Calculated properties

| crystal | symmetry | functional | result |
|---|---|---|---|
| monoclinic In2Zr3Te6 (indium zirconium telluride) | C2/m | r2SCAN+rVV10 | mean In Bader volume 27.0 Å³; mean Zr Bader volume 15.8 Å³; mean Te Bader volume 39.1 Å³ |
| orthorhombic CsSCN | Pnma | HSE06+D3 | shear modulus (isotropic average) 4.88 GPa; E (polycrystalline average) 13.2 GPa; effective isotropic Poisson ratio 0.353; stiffness matrix element C11 21.1 GPa; stiffness matrix element C12 7.4 GPa; stiffness matrix element C13 16.7 GPa |